Computed values

With HISS, we obtain for Hg6MgTe7 (R3m) a cell volume (hexagonal axes) of 1445 Å³ and a number of formula units Z of 3.

Calculations on LiN3Ti (C2/m) with r²SCAN yield a cell volume (Z = 4) of 192.4 Å³.

Calculations on AlHf6P2 (I4/mcm) with r2SCAN+rVV10 yield a cell volume (Z = 4) of 656.3 Å³.

With PET-OMAD-S (machine-learned potential), we obtain for YTaAl (P4/nmm) a cell volume of 130.7 Å³ and a number of atoms in the cell of 6.